First-principles data

According to DFT-r2SCAN, cubic AgInCr4Se8 [F-43m, #216] has a volume of the conventional unit cell of 1253 Å³ and a number of formula units Z of 4.

At the DFT-r2SCAN level, rhombohedral Hf2Al4C5 [R-3m, #166] shows a volume of the conventional unit cell (hexagonal axes, 33 atoms) of 388.7 Å³.

At the MACE-MPA-0 (machine-learned potential) level, tetragonal Ba3LaO4 [I4/mmm, #139] shows a volume of the conventional unit cell of 338.3 Å³ and a number of formula units Z of 2.

According to DFT-PBE, orthorhombic Ag7Cu5Sn3Sb [Pmm2, #25] has a volume of the conventional unit cell of 282.6 Å³, a number of atoms in the cell of 16 and a volume per atom of 17.67 Å³.

At the DFT-PBEsol level, monoclinic Hg4MgZnSeTe5 [Cm, #8] shows a volume of the conventional unit cell of 768.8 Å³ and a number of formula units Z of 2.

At the DFT-PBEsol level, orthorhombic Sr2ZnCuO4 [Amm2, #38] shows a volume of the conventional unit cell of 214.1 Å³ and a number of formula units Z of 2.

At the PBEsol+U level, rhombohedral Gd2B [R-3m, #166] shows a volume of the conventional unit cell (hexagonal axes) of 221.7 Å³, a number of atoms in the cell of 9 and a volume per atom of 24.64 Å³.

According to DFT-r2SCAN, MoSi [P4/nmm] has a volume of the conventional unit cell of 55.68 Å³ and a number of formula units Z of 2.

According to r²SCAN+rVV10, SnGeClF3 [P213] has a volume of the conventional unit cell of 431.3 Å³ and a number of atoms in the cell of 24.

According to DFT-HSE06, hexagonal Si2Te3 (silicon sesquitelluride) [P6122, #178] has a volume of the conventional unit cell (Z = 6) of 1151 Å³.

At the DFT-r2SCAN level, SrGa2As2O7 [Pnma] shows a volume of the conventional unit cell (Z = 4) of 765.6 Å³ and a volume per atom of 15.95 Å³.

According to r²SCAN+rVV10, monoclinic C11H10N2O [Cc, #9] has a volume of the conventional unit cell of 829.4 Å³ and a number of formula units Z of 4.

At the DFT-HSE06 level, monoclinic Ca5(BO3)3F [Cm, #8] shows a volume of the conventional unit cell (Z = 2) of 454.7 Å³.

According to HSE06+D3, rhombohedral AlSbO3 [R-3, #148] has a volume of the conventional unit cell (hexagonal axes) of 399.3 Å³ and a number of formula units Z of 6.

According to DFT-PBEsol, orthorhombic Ba4Au2BiP [Pmmm, #47] has a volume of the conventional unit cell (Z = 1) of 251.8 Å³.

At the PET-OMat-S (machine-learned potential) level, Ti2SiGe [C2/m] shows a volume of the conventional unit cell (16 atoms) of 247.3 Å³ and a volume per atom of 15.46 Å³.